r2SCAN + spin-orbit coupling gives rhombohedral V3Cr2Al2 in R-3m a magnetic anisotropy constant of -0.31 MJ/m³, a magnetic anisotropy energy of -0.037 meV per magnetic atom and a spin magnetisation of 0.15 T.
r2SCAN+U gives Na2CoPdO4 in P2/m an energy above hull of 87 meV/atom and a density of 5.46 g/cm³.
r²SCAN predicts that monoclinic ThB4O8 in C2/c has a strongest Raman line of 82 cm-1, a strongest Raman line percent of area of 21, a strongest Raman line efficiency of 38 ×10⁻⁹ per cm per sr, a total Raman efficiency of 180 ×10⁻⁹ per cm per sr and a mean electronic permittivity of 3.58.
r2SCAN with HSE06 band edges predicts that V on Ta's site in Ta9VO25 in I-4 (site 8g at 0.12 0.68 1.0) has a transition level above valence band (0/-1) of 2.62 eV, a transition level below conduction band (0/-1) of 1.43 eV, a transition level above valence band (-1/-2) of 3.27 eV and a transition level below conduction band (-1/-2) of 0.77 eV.